DFT results

LiMgAs in F-43m by GGA-PBEsol => volume of the conventional unit cell 233.0 Å³, number of formula units Z 4, volume per atom 19.42 Å³
HfV3O6 in R3 by r²SCAN => cell volume V (hexagonal axes) 323.4 Å³, number of atoms in the cell 30
ZrTiAu2Al2 in C2/m by EAM (force field) (remark: doubtful: it relaxed to a cell whose proportions differ from the given one's by over 8%) => cell volume 226.3 Å³, number of formula units Z 2, volume per atom 18.86 Å³
MoF3 (molybdenum trifluoride) in R-3c by GGA-PBEsol (remark: not the ground state) => volume of the conventional unit cell (hexagonal axes) 334.5 Å³, number of formula units Z 6
wurtz-stannite copper zinc silicon sulfide by r2SCAN+rVV10 => unit cell volume (Z = 2) 283.4 Å³
zinc-blende boron phosphide by r2SCAN+D3 => conventional cell volume (Z = 4) 92.24 Å³
MgCdZnSnS4 in I-4 by GGA-PBEsol => volume of the conventional unit cell (Z = 2) 388.8 Å³
SrPdPt2O6 in Cmmm by GGA-PBEsol => cell volume V 243.3 Å³, number of formula units Z 2, volume per atom 12.17 Å³
CoC in Pnma by r²SCAN => unit cell volume (8 atoms) 66.48 Å³
WPd2Au2 in Cm by r²SCAN => conventional cell volume 158.4 Å³, number of formula units Z 2
Cr2Hf2C3 in R3m by r²SCAN => unit-cell volume (hexagonal axes, Z = 3) 240.3 Å³, volume per atom 11.44 Å³
Cu2ZnGeSTe3 in Amm2 by r²SCAN => cell volume 798.5 Å³, number of atoms in the cell 32